formula	space group	theory	result
Zn₂K₃RbSe₄	Cm, no. 8	HSE	unit-cell volume 613.5 Å³; number of formula units Z 2
KVBr$_{6}$	F-43m, cubic	vdW-DF3-opt1	unit-cell volume 992.8 Å³; number of atoms in the cell 32
ordered PbSn$_{2}$S$_{2}$Te$_{0.5}$Se$_{0.5}$	Cm, monoclinic	GGA-PBEsol	unit-cell volume 1317 Å³; number of atoms in the cell 48
InGa$_{3}$N$_{4}$	P-43m, cubic	GGA-PBEsol	unit-cell volume 98.57 Å³; number of formula units Z 1; volume per atom 12.32 Å³